First-principles data

According to PBEsol, Fe2Sb2O7 (C2/m, No. 12) (remark: not the ground state) has a volume of the unit cell of 302.6 Å³ and a number of atoms in the cell of 22. At the HSE06 level, Ta8Rh (I4/mmm, No. 139) shows a cell volume V of 313.9 Å³ and a number of formula units Z of 2. At the r2SCAN level, PtSi2O6 (P-1, No. 2) shows a unit cell volume of 738.7 Å³ and a number of formula units Z of 6. According to TM, SiSn (P-6m2) has a unit cell volume (4 atoms) of 106.2 Å³. According to PBEsol, CaNiSn (P4/nmm, No. 129) has a cell volume of 131.0 Å³ and a number of formula units Z of 2. At the r2SCAN level, Hf2TaNb2N5 (Imm2, No. 44) shows a volume of the unit cell (Z = 2) of 221.0 Å³ and a volume per atom of 11.05 Å³. According to AM05, B1 potassium bromide has a volume of the unit cell of 297.2 Å³ and a number of formula units Z of 4. At the rev-vdW-DF2 level, Pt2Br3F5 (P2/c, No. 13) shows a volume of the unit cell (20 atoms) of 376.4 Å³.